{"compound": "FrSnSe3", "space_group": "P-1", "method": "r2SCAN+rVV10", "field gradient Vzz (Fr) [×10²¹ V/m²]": 11.3, "field gradient's asymmetry (Fr)": 0.48, "field gradient Vzz (Sn) [×10²¹ V/m²]": -6.14, "field gradient's asymmetry (Sn)": 0.48}
{"compound": "Eu2 I1 P1", "space_group": "R3̄m", "method": "r2SCAN+rVV10", "field gradient Vzz (I) [×10²¹ V/m²]": 2.39, "field gradient's asymmetry (I)": 0.00, "quadrupole coupling size (I) [MHz]": 39.8, "highest NQR line (I) [MHz]": 11.9}
{"compound": "B2 Co2 Sm1", "space_group": "I4/mmm", "method": "DFT (r2SCAN)", "field gradient Vzz (Co) [×10²¹ V/m²]": 1.51, "field gradient's asymmetry (Co)": 0.00, "quadrupole coupling size (Co) [MHz]": 15.3, "highest NQR line (Co) [MHz]": 3.28, "field gradient Vzz (B) [×10²¹ V/m²]": 0.95, "field gradient's asymmetry (B)": 0.00}
{"compound": "C1 Mn2 Zn1", "space_group": "P6₃/mmc", "method": "DFT (r2SCAN)", "field gradient Vzz (Mn) [×10²¹ V/m²]": 0.72, "field gradient's asymmetry (Mn)": 0.00, "quadrupole coupling size (Mn) [MHz]": 5.73, "highest NQR line (Mn) [MHz]": 1.72, "field gradient Vzz (Zn) [×10²¹ V/m²]": -6.79, "field gradient's asymmetry (Zn)": 0.00}
{"compound": "In4 Mg1 Sc2 Y1", "space_group": "R3̄m", "method": "DFT (r2SCAN)", "field gradient Vzz (Mg) [×10²¹ V/m²]": 0.26, "field gradient's asymmetry (Mg)": 0.00, "quadrupole coupling size (Mg) [MHz]": 1.23, "highest NQR line (Mg) [MHz]": 0.370}
{"compound": "Cs3Rb2UO6", "space_group": "C2/m", "method": "DFT (r2SCAN)", "field gradient Vzz (Rb) [×10²¹ V/m²]": 8.89, "field gradient's asymmetry (Rb)": 0.14, "quadrupole coupling size (Rb) [MHz]": 28.7, "highest NQR line (Rb) [MHz]": 14.4}
{"compound": "La2 Rh2 Zn1", "space_group": "P4/mbm", "method": "DFT (r2SCAN)", "field gradient Vzz (La) [×10²¹ V/m²]": -11.8, "field gradient's asymmetry (La)": 0.84, "quadrupole coupling size (La) [MHz]": 58.6, "highest NQR line (La) [MHz]": 11.6, "field gradient Vzz (Rh) [×10²¹ V/m²]": 9.81, "field gradient's asymmetry (Rh)": 0.22}
{"compound": "Cu1 La2 Ru1 Zn1", "space_group": "P2₁/m", "method": "DFT (r2SCAN)", "field gradient Vzz (Ru) [×10²¹ V/m²]": -13.7, "field gradient's asymmetry (Ru)": 0.10, "quadrupole coupling size (Ru) [MHz]": 152, "highest NQR line (Ru) [MHz]": 45.6, "field gradient Vzz (Cu) [×10²¹ V/m²]": -3.95, "field gradient's asymmetry (Cu)": 0.32}
{"compound": "B2 Mn5 V1 W2", "space_group": "P4/mbm", "method": "DFT (r2SCAN)", "field gradient Vzz (V) [×10²¹ V/m²]": -3.06, "field gradient's asymmetry (V)": 0.00, "quadrupole coupling size (V) [MHz]": 3.85, "highest NQR line (V) [MHz]": 0.824, "field gradient Vzz (W) [×10²¹ V/m²]": -12.3, "field gradient's asymmetry (W)": 0.88}
{"compound": "C8H8CuN10O4", "space_group": "P21/c", "method": "r2SCAN+rVV10", "field gradient Vzz (Cu) [×10²¹ V/m²]": -10.4, "field gradient's asymmetry (Cu)": 0.09, "quadrupole coupling size (Cu) [MHz]": 55.5, "highest NQR line (Cu) [MHz]": 27.8}
{"compound": "Ga1 Li4 O6 Sb1", "space_group": "C2", "method": "DFT (r2SCAN)", "field gradient Vzz (Ga) [×10²¹ V/m²]": 1.21, "field gradient's asymmetry (Ga)": 0.02, "quadrupole coupling size (Ga) [MHz]": 5.02, "highest NQR line (Ga) [MHz]": 2.51, "field gradient Vzz (Sb) [×10²¹ V/m²]": 2.28, "field gradient's asymmetry (Sb)": 0.96}
{"compound": "Na2MgHf2S6", "space_group": "C2/m", "method": "DFT (r2SCAN)", "field gradient Vzz (Na) [×10²¹ V/m²]": -0.32, "field gradient's asymmetry (Na)": 0.05, "quadrupole coupling size (Na) [MHz]": 0.797, "highest NQR line (Na) [MHz]": 0.399, "field gradient Vzz (Mg) [×10²¹ V/m²]": -0.45, "field gradient's asymmetry (Mg)": 0.03}
{"compound": "Ag1 F8 Sr2 Zn1", "space_group": "P1̄", "method": "DFT (r2SCAN)", "field gradient Vzz (Zn) [×10²¹ V/m²]": 14.8, "field gradient's asymmetry (Zn)": 0.14, "quadrupole coupling size (Zn) [MHz]": 43.7, "highest NQR line (Zn) [MHz]": 13.0}
{"compound": "Al2 Ge1 La8", "space_group": "C2/m", "method": "DFT (r2SCAN)", "field gradient Vzz (Al) [×10²¹ V/m²]": -1.26, "field gradient's asymmetry (Al)": 0.27, "quadrupole coupling size (Al) [MHz]": 4.48, "highest NQR line (Al) [MHz]": 1.33, "field gradient Vzz (Ge) [×10²¹ V/m²]": 3.51, "field gradient's asymmetry (Ge)": 0.28}
{"compound": "Cu1 Mo1 Pd4", "space_group": "Pmmm", "method": "DFT (r2SCAN)", "field gradient Vzz (Mo) [×10²¹ V/m²]": 4.33, "field gradient's asymmetry (Mo)": 0.20, "quadrupole coupling size (Mo) [MHz]": 2.30, "highest NQR line (Mo) [MHz]": 0.685, "field gradient Vzz (Cu) [×10²¹ V/m²]": 0.94, "field gradient's asymmetry (Cu)": 0.78}
{"compound": "F5 Pu1 Rb2", "space_group": "Pnma", "method": "r2SCAN+U", "field gradient Vzz (Rb) [×10²¹ V/m²]": -3.06, "field gradient's asymmetry (Rb)": 0.93, "quadrupole coupling size (Rb) [MHz]": 9.89, "highest NQR line (Rb) [MHz]": 5.61}
{"compound": "Cu1 Nb1 S3", "space_group": "Pnma", "method": "DFT (r2SCAN)", "field gradient Vzz (Cu) [×10²¹ V/m²]": 3.13, "field gradient's asymmetry (Cu)": 0.72, "quadrupole coupling size (Cu) [MHz]": 16.7, "highest NQR line (Cu) [MHz]": 9.02, "field gradient Vzz (Nb) [×10²¹ V/m²]": -3.75, "field gradient's asymmetry (Nb)": 0.37}
{"compound": "orthorhombic perovskite calcium zirconate", "method": "DFT (r2SCAN)", "field gradient Vzz (Ca) [×10²¹ V/m²]": -2.58, "field gradient's asymmetry (Ca)": 0.37, "quadrupole coupling size (Ca) [MHz]": 2.54, "highest NQR line (Ca) [MHz]": 0.538, "field gradient Vzz (Zr) [×10²¹ V/m²]": 2.49, "field gradient's asymmetry (Zr)": 0.49}
{"compound": "B4 Ti1 Zr1", "space_group": "P6/mmm", "method": "DFT (r2SCAN)", "field gradient Vzz (Zr) [×10²¹ V/m²]": 4.26, "field gradient's asymmetry (Zr)": 0.00, "quadrupole coupling size (Zr) [MHz]": 18.1, "highest NQR line (Zr) [MHz]": 5.43, "field gradient Vzz (Ti) [×10²¹ V/m²]": 1.66, "field gradient's asymmetry (Ti)": 0.00}
{"compound": "Ag2 Ga1 Sr1 Zn1", "space_group": "Imm2", "method": "DFT (r2SCAN)", "field gradient Vzz (Sr) [×10²¹ V/m²]": -1.17, "field gradient's asymmetry (Sr)": 0.70, "quadrupole coupling size (Sr) [MHz]": 8.62, "highest NQR line (Sr) [MHz]": 1.38, "field gradient Vzz (Zn) [×10²¹ V/m²]": 1.88, "field gradient's asymmetry (Zn)": 0.24}
{"compound": "Ag1 B1 Ti1", "space_group": "R3̄m", "method": "DFT (r2SCAN)", "field gradient Vzz (Ti) [×10²¹ V/m²]": 2.67, "field gradient's asymmetry (Ti)": 0.00, "quadrupole coupling size (Ti) [MHz]": 15.9, "highest NQR line (Ti) [MHz]": 3.41, "field gradient Vzz (Ag) [×10²¹ V/m²]": -0.06, "field gradient's asymmetry (Ag)": 0.00}
{"compound": "Ga2 I8 Sr1", "space_group": "C2/m", "method": "r2SCAN+rVV10", "field gradient Vzz (Sr) [×10²¹ V/m²]": 1.78, "field gradient's asymmetry (Sr)": 0.74, "quadrupole coupling size (Sr) [MHz]": 13.2, "highest NQR line (Sr) [MHz]": 2.09, "field gradient Vzz (Ga) [×10²¹ V/m²]": -2.70, "field gradient's asymmetry (Ga)": 0.15}
{"compound": "Cs1 Se1 Te1 Tl2", "space_group": "P2₁/m", "method": "r2SCAN+rVV10", "field gradient Vzz (Cs) [×10²¹ V/m²]": 2.68, "field gradient's asymmetry (Cs)": 0.54, "quadrupole coupling size (Cs) [MHz]": 0.222, "highest NQR line (Cs) [MHz]": 0.046, "field gradient Vzz (Te) [×10²¹ V/m²]": 39.1, "field gradient's asymmetry (Te)": 0.57}
{"compound": "Ag2 F6 Se1", "space_group": "C2/m", "method": "DFT (r2SCAN)", "field gradient Vzz (Ag) [×10²¹ V/m²]": 8.79, "field gradient's asymmetry (Ag)": 0.02, "field gradient Vzz (Se) [×10²¹ V/m²]": -0.27, "field gradient's asymmetry (Se)": 0.07}
{"compound": "Sc3SiTe2", "space_group": "C2/m", "method": "DFT (r2SCAN)", "field gradient Vzz (Si) [×10²¹ V/m²]": 0.04, "field gradient's asymmetry (Si)": 0.39}
{"compound": "Ga6 Hf1 Nb1", "space_group": "P4/mmm", "method": "DFT (r2SCAN)", "field gradient Vzz (Hf) [×10²¹ V/m²]": -2.73, "field gradient's asymmetry (Hf)": 0.00, "quadrupole coupling size (Hf) [MHz]": 222, "highest NQR line (Hf) [MHz]": 47.6, "field gradient Vzz (Nb) [×10²¹ V/m²]": -6.51, "field gradient's asymmetry (Nb)": 0.00}
{"compound": "V2S", "space_group": "P4/nmm", "method": "r2SCAN+rVV10", "field gradient Vzz (S) [×10²¹ V/m²]": 1.00, "field gradient's asymmetry (S)": 0.00, "quadrupole coupling size (S) [MHz]": 1.68, "highest NQR line (S) [MHz]": 0.840}
{"compound": "TlTaOI4", "space_group": "C2", "method": "r2SCAN+rVV10", "field gradient Vzz (O) [×10²¹ V/m²]": -1.14, "field gradient's asymmetry (O)": 0.15, "quadrupole coupling size (O) [MHz]": 0.708, "highest NQR line (O) [MHz]": 0.212}
{"compound": "C6 Cs2 Li1 Mn1 N6", "space_group": "Fm3̄m", "method": "DFT (r2SCAN)", "field gradient Vzz (C) [×10²¹ V/m²]": -5.87, "field gradient's asymmetry (C)": 0.00, "field gradient Vzz (N) [×10²¹ V/m²]": -8.90, "field gradient's asymmetry (N)": 0.00, "quadrupole coupling size (N) [MHz]": 4.40, "highest NQR line (N) [MHz]": 3.30}
{"compound": "Mg1 O12 W4", "space_group": "P1", "method": "r2SCAN+U", "field gradient Vzz (Mg) [×10²¹ V/m²]": 1.23, "field gradient's asymmetry (Mg)": 0.65, "quadrupole coupling size (Mg) [MHz]": 5.90, "highest NQR line (Mg) [MHz]": 1.65}
{"compound": "Gd1 Mn12", "space_group": "Imm2", "method": "DFT (r2SCAN)", "field gradient Vzz (Gd) [×10²¹ V/m²]": 5.63, "field gradient's asymmetry (Gd)": 0.11, "quadrupole coupling size (Gd) [MHz]": 173, "highest NQR line (Gd) [MHz]": 86.5}
{"compound": "PbCuScS3", "space_group": "Cmcm", "method": "DFT (r2SCAN)", "field gradient Vzz (Sc) [×10²¹ V/m²]": 0.90, "field gradient's asymmetry (Sc)": 0.25, "quadrupole coupling size (Sc) [MHz]": 4.77, "highest NQR line (Sc) [MHz]": 1.02}